Simulation summary

We ran HSE on C11H8BrNO3 (P-1) and found that its calculated band-gap energy is 2.6 eV.
We ran HSE on CrRbS2 (R-3m) and found that its calculated band-gap energy is 2.5 eV.